Ge₃Sc₄ (I4̄3d), (100)-oriented surface by RPBE (remark: on the second side of (100), C next to Sc, H to Ge and Sc) => activation barrier E_a for dissociating gaseous CH₄ on the surface, calculated with the RPBE functional 0.948 eV, dissociation barrier of adsorbed CH₄ (RPBE) 1.11 eV, CH₄ dissociation TS energy (RPBE) 0.95 eV, DFT-RPBE energy of side-by-side CH₄ dissociation products 0.32 eV